Computed values

1. BaPd2Sn5 [Immm]: r²SCAN ε_1 at 633 nm -12, imaginary relative permittivity (2nk) at 633 nm 21
2. TiTa5W4 [P4/mmm]: r²SCAN formation energy -0.06 eV atom⁻¹
3. rhombohedral ordered Mg₀.₅Hg₀.₅O [R-3m]: HSE computed widest band gap in the vicinity of the Fermi level 3.294 eV, computed highest occupied to lowest unoccupied eigenvalue gap 3.294 eV
4. tetragonal Cs₂SrMgBi₂ [P-4m2]: HSE average volume per atom 44.4 Å3/atom